When triclinic C12H14O10 (P-1) is calculated with r2SCAN+rVV10, the volume is 8.8 Å³/atom.
When D03 TaW3 is calculated with PBEsol + spin-orbit coupling, the resistivity at 300 K is 4.8 μΩ cm.
We ran r²SCAN on tetragonal Ta4W18SbP (P4mm) and found that its magnetic moment is 0.00 μB/atom.
We ran r²SCAN on ZrAg4Zn5 (P4/mmm) and found that its colour CIELAB (L*) is 81, its colour CIELAB (a*) is 9, its colour CIELAB (b*) is 9 and its colour CIELAB (C*) is 13.
We ran r2SCAN+rVV10 on monoclinic C10H13N3O3 (P21) and found that its energy above hull is 283 meV/atom, its cohesive energy is 4.68 eV/atom and its density is 1.50 g/cm³.
We ran r²SCAN on tetragonal PtZnGa (P42/mmc) and found that its mean interband ε2 from 800 to 2500 nm is 40.
We ran r²SCAN on monoclinic Ni2Pd3 (C2/c) and found that its volume is 13.5 Å³/atom.
We ran r2SCAN+D3(BJ) on Rb6H4ClF (C2/m) (on the lattice of K6H4ClF) and found that its computed smallest direct gap is 3.912 eV.
When the (101) surface of V8W (I4/mmm) (5.7 Å film) is calculated with HSEsol, the density of states within about 0.2 eV of the Fermi level is 0.790 states/eV per atom.
When monoclinic LiCeBrCl4 (C2/m) is calculated with r2SCAN + spin-orbit coupling, the r2SCAN gap with the coupling is 0.57 eV.
We ran r2SCAN+rVV10 on a film of tetragonal GeO2(100) on InS(010) and found that its work of separation is 1.10 J/m², its shortest distance across is 2.12 Å and its interface dipole is 0.513 eV.
When monoclinic Cu5MoCl12 (C2/m) is calculated with r2SCAN+U+rVV10, the electrons per atom (filled shells, Cu 3d) is 9.5, the band centre from the Fermi level (filled shells, Cu 3d) is -3.86 eV, the electrons per atom (filled shells, Mo 4d) is 4.5, the band centre from the Fermi level (filled shells, Mo 4d) is -3.75 eV, the electrons per atom (filled shells, Cl 3p) is 5.5 and the band centre from the Fermi level (filled shells, Cl 3p) is -3.56 eV.